With DFT (r2SCAN), we obtain for orthorhombic Y3Ga5 (Cmcm, no. 63) a R(450 nm) of 49 %, a R(550 nm) of 50 %, a R(633 nm) of 52 % and a R(650 nm) of 53 %.